{"formula": "SnN₂", "sg": "Pa3̄, #205", "xc": "r2SCAN+rVV10", "net moment [μB/formula unit]": 0.00}
{"formula": "Cs2C2O5", "sg": "P21", "xc": "DFT (r2SCAN)", "net moment [μB/formula unit]": 0.00}
{"formula": "La2Au2ZnSn", "sg": "Pmc21", "xc": "DFT (r2SCAN)", "net moment [μB/formula unit]": 0.00}
{"formula": "Ti₂SiH", "sg": "I4/mcm, #140", "xc": "DFT (r2SCAN)", "net moment [μB/formula unit]": 0.00}
{"formula": "NaPuSn2Te4", "sg": "P2/m", "xc": "r2SCAN+rVV10", "net moment [μB/formula unit]": 0.00}
{"formula": "Tb₆OsPt", "sg": "P2₁/m, #11", "xc": "DFT (r2SCAN)", "remark": "4f moments left out", "net moment [μB/formula unit]": 0.00}
{"formula": "LiMg₆MnO₈", "sg": "P4/mmm, #123", "xc": "DFT (r2SCAN)", "remark": "the magnetic order is undecided", "net moment [μB/formula unit]": 4.0}
{"formula": "K₂TiZnSi₂", "sg": "P4̄m2, #115", "xc": "r2SCANh", "net moment [μB/formula unit]": 0.00}
{"formula": "Li2IBr", "sg": "Pna21", "xc": "r2SCAN+rVV10", "net moment [μB/formula unit]": 0.00}
{"formula": "LiCoPO4", "sg": "Cmcm", "xc": "r2SCAN+U", "net moment [μB/formula unit]": 0.00}
{"formula": "CuCrO4", "sg": "Cmcm", "xc": "DFT (r2SCAN)", "net moment [μB/formula unit]": 0.00}
{"formula": "BiFeO3", "sg": "R3c", "xc": "DFT (PBE)", "remark": "not the ground state", "net moment [μB/formula unit]": 3.34}
{"formula": "La₂TiO₅", "sg": "Cmcm, #63", "xc": "hybrid DFT (HSE06)", "net moment [μB/formula unit]": 0.00}
{"formula": "Ca₂RuIrO₆", "sg": "C2/m, #12", "xc": "hybrid DFT (HSE06)", "remark": "doubtful; other calculations of this phase find no net moment", "net moment [μB/formula unit]": 1.0}
{"formula": "Hf₄Ni₄GaGe₂Sb", "sg": "I4̄2m, #121", "xc": "DFT (r2SCAN)", "net moment [μB/formula unit]": 0.00}
{"formula": "Co3Si", "sg": "Pm-3m", "xc": "HSE12s", "net moment [μB/formula unit]": 4.98}